Simulation summary

Ca1 In2 O4 (Cmcm, orthorhombic) | r2SCAN meta-GGA | mean phonon frequency (Ca) 221 cm-1 | mean phonon frequency (In) 174 cm-1 | mean phonon frequency (O) 398 cm-1